Task: estimate the r²SCAN result for Zr4O (R-3).
Answer: bulk modulus B0 127 GPa

Task: estimate the SOGGA result for Pb3SnS2Se2 (Pmm2) (remark: without LO-TO splitting).
Answer: top zone-centre optical mode 200 cm-1

Q: What does r²SCAN give for Cu4ScY (Immm)?
A: The intraband plasma frequency is 5.01 eV, the √⟨v_F²⟩ is 5.40 ×10⁵ m/s, the figure of merit ρ0λ is 11.4 ×10⁻¹⁶ Ω m², the minimum unscreened plasma frequency is 3.99 eV, the maximum Drude plasma frequency is 5.72 eV and the product of bulk resistivity and mean free path (ρ0λ) along the optimal axis is 9.27 ×10⁻¹⁶ Ω m².

Task: estimate the r²SCAN result for ZnCu2SiTe2Se2 (C2) (remark: signs depend on the cell's orientation).
Answer: SHG coefficient d23 -91.0 pm/V, SHG coefficient d14 -68.4 pm/V, SHG coefficient d16 42.9 pm/V and SHG coefficient d22 -37.8 pm/V

Q: What does r2SCAN+rVV10 give for K2Y2HfTe6 (C2/m)?
A: The energy above the convex hull is 31 meV/atom, the cohesive energy Ec is 4.38 eV per atom, the theoretical density is 5.02 g/cm^3 and the formation energy per atom including spin-orbit coupling is -1.440 eV per atom.

Q: What does r²SCAN give for V2SnCaO8 (C2/m) (at 300 K)?
A: The phonon thermal conductivity along the a axis is 3.6 W m-1 K-1, the κL along b is 6.4 W m-1 K-1 and the κph ∥ c is 4.0 W m-1 K-1.

Q: What does r²SCAN give for PdMn4Hf5 (P4/mmm)?
A: The NN Hf–Mn separation is 2.69 Å and the NN Hf–Pd separation is 2.86 Å.

Task: estimate the r2SCAN+rVV10 result for the (001) face of WTiN4H2 (Pm).
Answer: E_surf 0.52 J m-2

Q: What does r²SCAN give for FeHf6Ge2 (P-62m)?
A: The Fermi-level DOS including spin-orbit effects is 0.77 per eV per atom.

Q: What does r²SCAN give for Sn2Nb4CN (P-3m1)?
A: The (ρλ)_max (worst transport axis) is 23.8 ×10⁻¹⁶ Ω m².

Q: What does r²SCAN give for Ni_Co[0] (next to 9 Co and 3 Ni) in Ni3PdCo4 (C2/m) (32-atom cell)?
A: The density of states N(E) averaged over approximately EF ± 0.4 eV is 0.947 states/eV per atom, the spin polarization near the Fermi level is -71.30 %, the total magnetization of the cell is 38.92 Bohr magnetons and the maximum spin magnetic moment on a single atom is 2.044 Bohr magnetons.

Task: estimate the HSE06 result for Be on Ga's site next to a vacancy of As in CuAu-I ordered InGaAs2 (P-4m2) (an ordered alloy) (remark: shallow levels aren't counted).
Answer: maximum stable defect charge q 2 e and lowest stable charge state 0 e

Q: What does TASK give for As_O (next to 3 Ca and 3 Mg) in MgCa2O3 (P-3m1) (1 in 12)?
A: The total magnetization of the cell is 1 Bohr magnetons and the maximum spin magnetic moment on a single atom is 0.360 Bohr magnetons.

Task: estimate the r²SCAN result for Cd3BeTe4 (P-43m).
Answer: highest Γ-point phonon frequency of the simulation cell 382.7 cm-1

Q: What does PBEsol give for Zr3SiSe (Cmcm) (+0.8% biaxial strain in the (001) plane)?
A: The lowest optical phonon frequency at Γ (imaginary shown as negative) is 78.17 cm-1.

Q: What does r2SCAN+U+rVV10 give for VCu2Rb3Cl9 (P-3m1)?
A: The (ρλ)_max (worst transport axis) is 374 ×10⁻¹⁶ Ω m² and the current spin polarization is -100 %.

Task: estimate the r²SCAN result for GaScSr2S5 (Cmc2_1) (remark: without LO-TO splitting).
Answer: top zone-centre optical mode 406 cm-1

Task: estimate the PBEsol result for Co2N (Pnnm).
Answer: lowest optical phonon frequency at Γ (imaginary shown as negative) 110.0 cm-1

Q: What does r2SCAN+rVV10 give for Sn2MgBaSe6 (C2/c)?
A: The theoretical density is 4.95 g/cm^3, the formation energy ΔEcp relative to the most competing phases is 40 meV/atom and the cohesive energy Ec is 3.74 eV per atom.

Q: What does r²SCAN give for Sc2SnS4 (Pnma)?
A: The theoretical density is 3.70 g/cm^3, the formation energy ΔEcp relative to the most competing phases is 35 meV/atom and the cohesive energy Ec is 4.98 eV per atom.

Task: estimate the r2SCAN+rVV10 result for BaF2(110) (Fm-3m)/SnF3(110) (Fm-3m).
Answer: W_sep 0.291 J m-2, shortest interfacial contact distance 2.72 Å and interfacial dipole shift -0.538 eV

Q: What does r2SCAN+rVV10 give for LiPd(0001) (P-6m2)/YAlO3(001) (Pnma)?
A: The shortest interfacial contact distance is 1.87 Å and the interfacial dipole shift is 0.49 eV.

Task: estimate the r2SCAN+rVV10 result for NbCsS3 (P2_1/m).
Answer: NN Nb–S separation 2.20 Å and NN Cs–S separation 3.52 Å

Task: estimate the r²SCAN result for PtHoAs (P6_3/mmc).
Answer: high-energy cut-off of the phonon spectrum 31 meV